Calculated properties

According to CHGNet 0.3.0 (machine-learned potential), beta-Sn has a total energy with respect to the diamond structure of -134.2 meV per atom.